Calculated properties

Mn2Pd4GaSn [R-3m, No. 166] by r²SCAN → ρλ along the worst axis 14.1 ×10⁻¹⁶ Ω m², transport spin polarization Pt 42 %
CaPdSi3 [I4mm] by r²SCAN → ρλ along the worst axis 20.6 ×10⁻¹⁶ Ω m²
Ag3Zn13 [Amm2, No. 38] by r²SCAN → ρλ along the worst axis 9.75 ×10⁻¹⁶ Ω m²
Zr3ON [R-3, No. 148] by r²SCAN → ρλ along the worst axis 23.7 ×10⁻¹⁶ Ω m²
ScNi3 [P6_3/mmc, No. 194] by r²SCAN → ρλ along the worst axis 24.0 ×10⁻¹⁶ Ω m², transport spin polarization Pt 1 %
NiPtIn4 [P4/mmm, No. 123] by r²SCAN → ρλ along the worst axis 11.5 ×10⁻¹⁶ Ω m²
MgPd6Pt [P4/mmm, No. 123] by r²SCAN → ρλ along the worst axis 8.94 ×10⁻¹⁶ Ω m², transport spin polarization Pt 8 %
MnAg4Au3 [C2/m] by r²SCAN → ρλ along the worst axis 16.8 ×10⁻¹⁶ Ω m²
TiTe2 [R-3m] by r²SCAN+rVV10 → ρλ along the worst axis 211 ×10⁻¹⁶ Ω m²
Ba2Cu4Zn5 [C2/m] by r²SCAN → ρλ along the worst axis 22.5 ×10⁻¹⁶ Ω m²
Y6SbSe5 [C2/m, No. 12] by r²SCAN+rVV10 → ρλ along the worst axis 20.8 ×10⁻¹⁶ Ω m²
V15MoFe4 [P4/mmm, No. 123] by r²SCAN → ρλ along the worst axis 12.9 ×10⁻¹⁶ Ω m², transport spin polarization Pt -32 %